Computed values

[DFT-LDA] YAg₃C in Pm3̄m: unit cell volume (5 atoms) = 81.89 Å³, volume per atom = 16.38 Å³
[DFT-LDA] In₂B₄As₃Sb₃ in P3m1: unit cell volume (12 atoms) = 237.9 Å³
[GGA-PBEsol] Sr₂ZrRuO₆ in I4/m: unit cell volume (Z = 2) = 255.6 Å³, volume per atom = 12.78 Å³
[EAM (force field)] Zr3NiAgCuAl3 in P-6: unit cell volume (9 atoms) = 157.3 Å³
[PET-OMat-S (machine-learned potential)] La3LuCu4Sn2 in Amm2: unit cell volume = 464.4 Å³, number of atoms in the cell = 20
[GGA-PBE] CsTlTe₂ in I4/mcm: unit cell volume = 685.3 Å³, number of atoms in the cell = 16
[GGA-PBE] NiSi₂ in P3̄m1: unit cell volume (3 atoms) = 38.47 Å³
[DFT-LDA] Ge₇Si in R3: unit cell volume (hexagonal axes) = 480.2 Å³, number of formula units Z = 3